- YMnTe3 in P21/m: r2SCAN+rVV10 phonon entropy at 50 K 35.0 J/(mol K), phonon entropy at 100 K 92.5 J/(mol K), phonon entropy at 200 K 169.0 J/(mol K), phonon entropy at 298 K 217.0 J/(mol K), phonon entropy at 600 K 303.0 J/(mol K), phonon entropy at 1000 K 366.5 J/(mol K)
- monoclinic GeSi2As3 in C2/m: r2SCAN+rVV10 phonon entropy at 50 K 18.6 J/(mol K), phonon entropy at 100 K 55.8 J/(mol K), phonon entropy at 200 K 123.0 J/(mol K), phonon entropy at 298 K 172.8 J/(mol K), phonon entropy at 600 K 270.6 J/(mol K), phonon entropy at 1000 K 345.0 J/(mol K)
- Mn3Ni2 in P4/mmm: r2SCAN phonon entropy at 50 K 7.0 J/(mol K), phonon entropy at 100 K 36.5 J/(mol K), phonon entropy at 200 K 98.0 J/(mol K), phonon entropy at 298 K 142.0 J/(mol K), phonon entropy at 600 K 225.5 J/(mol K), phonon entropy at 1000 K 288.5 J/(mol K)
- Y2Ag2Te3Se in Cm: r2SCAN+rVV10 phonon entropy at 50 K 71.2 J/(mol K), phonon entropy at 100 K 164.8 J/(mol K), phonon entropy at 200 K 288.0 J/(mol K), phonon entropy at 298 K 364.8 J/(mol K), phonon entropy at 600 K 502.4 J/(mol K), phonon entropy at 1000 K 604.0 J/(mol K)
- monoclinic Rb2CeO3 in C2/m: r2SCAN phonon entropy at 50 K 27.0 J/(mol K), phonon entropy at 100 K 70.2 J/(mol K), phonon entropy at 200 K 141.0 J/(mol K), phonon entropy at 298 K 192.0 J/(mol K), phonon entropy at 600 K 291.0 J/(mol K), phonon entropy at 1000 K 366.0 J/(mol K)
- orthorhombic Sr2Mn2O5 in Pbam: r2SCAN+U phonon entropy at 50 K 9.9 J/(mol K), phonon entropy at 100 K 45.0 J/(mol K), phonon entropy at 200 K 125.1 J/(mol K), phonon entropy at 298 K 191.7 J/(mol K), phonon entropy at 600 K 331.2 J/(mol K), phonon entropy at 1000 K 441.9 J/(mol K)
- Ba3MnRu2O9 in P-3m1: r2SCAN+U phonon entropy at 50 K 24 J/(mol K), phonon entropy at 100 K 94 J/(mol K), phonon entropy at 200 K 237 J/(mol K), phonon entropy at 298 K 351 J/(mol K), phonon entropy at 600 K 585 J/(mol K), phonon entropy at 1000 K 770 J/(mol K)
- X2-Y2SiO5 in C2/c: r2SCAN phonon entropy at 50 K 8.0 J/(mol K), phonon entropy at 100 K 33.6 J/(mol K), phonon entropy at 200 K 92.8 J/(mol K), phonon entropy at 298 K 144.0 J/(mol K), phonon entropy at 600 K 259.2 J/(mol K), phonon entropy at 1000 K 354.4 J/(mol K)
- MgNiO2 in P4/mmm: r2SCAN+U phonon entropy at 50 K 1.2 J/(mol K), phonon entropy at 100 K 8.8 J/(mol K), phonon entropy at 200 K 36.0 J/(mol K), phonon entropy at 298 K 63.2 J/(mol K), phonon entropy at 600 K 123.6 J/(mol K), phonon entropy at 1000 K 172.4 J/(mol K)
- monoclinic Zn2SiF8 in C2/m: r2SCAN phonon entropy at 50 K 15 J/(mol K), phonon entropy at 100 K 57 J/(mol K), phonon entropy at 200 K 150 J/(mol K), phonon entropy at 298 K 228 J/(mol K), phonon entropy at 600 K 395 J/(mol K), phonon entropy at 1000 K 529 J/(mol K)
- monoclinic Y4N2Se2S in C2/m: r2SCAN phonon entropy at 50 K 21.6 J/(mol K), phonon entropy at 100 K 79.2 J/(mol K), phonon entropy at 200 K 180.0 J/(mol K), phonon entropy at 298 K 254.7 J/(mol K), phonon entropy at 600 K 400.5 J/(mol K), phonon entropy at 1000 K 513.0 J/(mol K)
- tetragonal Ba3GeO5 in P4/ncc: r2SCAN phonon entropy at 50 K 32.4 J/(mol K), phonon entropy at 100 K 93.6 J/(mol K), phonon entropy at 200 K 192.6 J/(mol K), phonon entropy at 298 K 264.6 J/(mol K), phonon entropy at 600 K 405.9 J/(mol K), phonon entropy at 1000 K 517.5 J/(mol K)
- monoclinic AgRhS2 in P2_1/m: r2SCAN phonon entropy at 50 K 18.8 J/(mol K), phonon entropy at 100 K 42.8 J/(mol K), phonon entropy at 200 K 86.4 J/(mol K), phonon entropy at 298 K 120.0 J/(mol K), phonon entropy at 600 K 185.2 J/(mol K), phonon entropy at 1000 K 235.2 J/(mol K)
- cubic perovskite KMgH3: r2SCAN phonon entropy at 50 K 4.0 J/(mol K), phonon entropy at 100 K 18.0 J/(mol K), phonon entropy at 200 K 46.0 J/(mol K), phonon entropy at 298 K 70.5 J/(mol K), phonon entropy at 600 K 131.0 J/(mol K), phonon entropy at 1000 K 186.5 J/(mol K)
- monoclinic Ba5TeS4 in C2/m: r2SCAN+rVV10 phonon entropy at 50 K 63 J/(mol K), phonon entropy at 100 K 170 J/(mol K), phonon entropy at 200 K 319 J/(mol K), phonon entropy at 298 K 414 J/(mol K), phonon entropy at 600 K 585 J/(mol K), phonon entropy at 1000 K 712 J/(mol K)
- rhombohedral Sr6YSc(BO3)6 in R-3: r2SCAN phonon entropy at 50 K 42 J/(mol K), phonon entropy at 100 K 166 J/(mol K), phonon entropy at 200 K 410 J/(mol K), phonon entropy at 298 K 608 J/(mol K), phonon entropy at 600 K 1043 J/(mol K), phonon entropy at 1000 K 1414 J/(mol K)